First-principles data

Compound & Symmetry & Method & Distance to the convex hull [meV/atom] & Cohesive energy (E_coh) [eV/atom] & Mass density [g/cm3] \\
\hline
As2 Ge1 O4 & P2_1/c, no. 14 & r2SCAN & 147 & 4.23 & 4.24 \\